We ran Boltzmann equation in r2SCAN+rVV10 on PrGaTe2 (Cmcm) (temperature: 300) (remark: without scattering by electrons; metallic, and in good metals electrons carry most of the heat; the lattice part leaves out scattering by electrons, so may be too high) and found that its isotropically averaged lattice contribution to the thermal conductivity at 300 K (vdW-corrected r2SCAN) is 4.27 W/m-K, its lattice contribution to the thermal conductivity along the least conducting axis at 300 K, calculated by solving the BTE with the r²SCAN functional is 2.24 W/m-K and its highest-to-lowest directional ratio of lattice thermal conductivity κl at 300 K obtained by solving the BTE with r2SCAN force constants is 2.73. When PdSnS4 (R-3m) (temperature: 300) is calculated with Boltzmann equation in r2SCAN+rVV10, the isotropically averaged lattice contribution to the thermal conductivity at 300 K (vdW-corrected r2SCAN) is 34.4 W/m-K, the mean phonon Γ/ω at 300 K (r2SCAN BTE) is 0.90 % and the proportion of κL due to wave-like phonon tunnelling at 300 K (Boltzmann equation, r2SCAN) is 0.00 %.